Computed values

NbWMoS6 (P3m1), neutral S-on-W antisite, 36-atom cell
functional: SOGGA
N(E) within ~0.4 eV of E$_{F}$: 0.362 states/eV per atom

rhombohedral VZn$_{3}$Ga$_{3}$ (R$\bar{3}$m, #166), neutral vanadium-on-zinc antisite, 28-atom cell
functional: GGA-PBEsol
N(E) within ~0.4 eV of E$_{F}$: 0.350 states/eV per atom
near-E$_{F}$ spin polarization: -0.20 %
maximum local spin moment: 0.221 μ_B